BaZr(BO3)2 (space group R-3), Si on B's site / r²SCAN with HSE06 band edges / number of singly occupied orbitals in the +1 charge state: 0.00 / number of singly occupied orbitals in the 0 charge state: 1 / number of singly occupied orbitals in the -1 charge state: 0.00
B6 F2 O11 Sr3 (space group P2₁, #4), Sr vacancy (VSr), crystallographic site 2a located at 0.44, 0.64, 0.47 / r²SCAN with HSE06 band edges / number of singly occupied orbitals in the +1 charge state: 1 / number of singly occupied orbitals in the 0 charge state: 0.00 / number of singly occupied orbitals in the -1 charge state: 1 / number of singly occupied orbitals in the -2 charge state: 0.00
Ca1 P2 Sr2 (space group Ibam, #72), Eu-for-Ca substitution (EuCa) / r²SCAN+rVV10 with HSE06 band edges / number of singly occupied orbitals in the +1 charge state: 6 / number of singly occupied orbitals in the 0 charge state: 7
wollastonite (CaSiO3) (space group P-1), O vacancy, site 2i at 0.24 0.63 0.52 / r²SCAN with HSE06 band edges / number of singly occupied orbitals in the +2 charge state: 0.00 / number of singly occupied orbitals in the 0 charge state: 0.00 / number of singly occupied orbitals in the -1 charge state: 1